Computed values

formula, space group, method, result
alpha-rhodium(III) oxide, -, r2SCAN, unit cell volume (hexagonal axes) 317.4 Å³; number of formula units Z 6; volume per atom 10.58 Å³
trigonal GeSi3, P3m1, PET-OMAD-S (machine-learned potential), unit-cell volume 82.37 Å³; number of formula units Z 1; volume per atom 20.59 Å³
rhombohedral Ni2Sb2S3Se3, R3, optB88-vdW, cell volume (hexagonal axes) 701.5 Å³; number of formula units Z 3
diamond-cubic germanium, -, PBEsol+SOC, cell volume 185.4 Å³; number of atoms in the cell 8
trigonal Bi2SbS3, P-3m1, PET-OMat-S (machine-learned potential), conventional cell volume (Z = 1) 148.0 Å³
trigonal Co2AlGe2, P-3m1, r2SCAN, volume of the conventional unit cell 66.16 Å³; number of formula units Z 1; volume per atom 13.23 Å³
monoclinic Rb2LaYSe4, P2/m, r²SCAN+rVV10, unit cell volume 255.4 Å³; number of formula units Z 1; volume per atom 31.92 Å³
tetragonal KFe2As2, I4/mmm, PBE, volume of the conventional unit cell (Z = 2) 208.3 Å³; volume per atom 20.83 Å³
rhombohedral CaPb2Br6, R-3m, r²SCAN+rVV10, cell volume V (hexagonal axes) 921.7 Å³; number of formula units Z 3
Ho3Sc2Ga3O12, Ia-3d, r2SCAN, volume of the conventional unit cell (Z = 8) 1920 Å³
B2S2O9, C2, r²SCAN+rVV10, unit cell volume 271.7 Å³; number of formula units Z 2
PtZrSe3Te, Pm, r²SCAN+rVV10, cell volume (6 atoms) 146.5 Å³
cubic Cr5O12, P2_13, r²SCAN+U, cell volume 1034 Å³; number of atoms in the cell 68
Nb3Te, Pm-3n, r2SCAN, cell volume 146.3 Å³; number of formula units Z 2
rhombohedral Ag8In3Sn, R3m, PET-OMat-S (machine-learned potential), "unit cell volume (hexagonal axes, 36 atoms) 749.6 Å³; volume per atom 20.82 Å³"
wurtzite cadmium sulfide, -, PBE, volume of the unit cell (Z = 2) 106.2 Å³; volume per atom 26.56 Å³